r²SCAN gives Ca₂Y₃Ni₁₀Al₂ intermetallic [No. 44] a unit cell volume of 550.1 Å³, a number of atoms in the cell of 34 and a volume per atom of 16.18 Å³.
PET-OMat-S (machine-learned potential) predicts that NbV₅C₂As₂ [No. 38] has a unit cell volume of 252.8 Å³ and a number of atoms in the cell of 20.
GGA-PBEsol predicts that Al₆N₃P₂As [No. 156] has a unit cell volume (12 atoms) of 183.2 Å³.
r²SCAN gives YZrSn [I4/mmm] a unit cell volume (Z = 4) of 316.4 Å³.
r²SCAN predicts that Ta₃Fe₈Ga intermetallic [No. 156] has a unit cell volume (Z = 1) of 158.4 Å³.
r²SCAN gives Cs₂KGaF₆ (cesium potassium gallium fluoride) [No. 225] a unit cell volume of 723.8 Å³, a number of formula units Z of 4 and a volume per atom of 18.09 Å³.
r²SCAN gives CaY₃Al₈ intermetallic [No. 160] a unit cell volume (hexagonal axes, Z = 3) of 732.8 Å³ and a volume per atom of 20.36 Å³.
GGA-PBEsol predicts that Nb3CrAl2B2 [P3m1] has a unit cell volume of 112.9 Å³, a number of atoms in the cell of 8 and a volume per atom of 14.11 Å³.
GGA-PBEsol gives MnB₂ (manganese diboride) [No. 59] a unit cell volume of 45.60 Å³ and a number of atoms in the cell of 6.
r²SCAN predicts that AgCuIn₂S₄ (silver copper indium sulfide) [No. 5] has a unit cell volume of 365.0 Å³ and a number of formula units Z of 2.
r²SCAN gives Hf2Zn2GeSi [Pmn21] a unit cell volume of 195.1 Å³, a number of formula units Z of 2 and a volume per atom of 16.26 Å³.
GGA-PBEsol gives SiGe₂N₄ [No. 11] a unit cell volume (Z = 2) of 164.0 Å³.
r²SCAN gives Ni₃CuH₂ (nickel copper hydride) [No. 65] a unit cell volume of 94.32 Å³, a number of formula units Z of 2 and a volume per atom of 7.860 Å³.
PBEsol+D3 gives LiF (lithium fluoride) [No. 194] a unit cell volume of 37.20 Å³ and a number of atoms in the cell of 4.
PET-OMAD-S (machine-learned potential) gives Be₃Al intermetallic [No. 187] (remark: doubtful: it relaxed to a cell whose proportions differ from the given one's by over 8%) a unit cell volume (Z = 1) of 41.91 Å³ and a volume per atom of 10.48 Å³.
r2SCAN+SOC gives TiCu4Al3 [P4/mmm] a unit cell volume (8 atoms) of 105.5 Å³.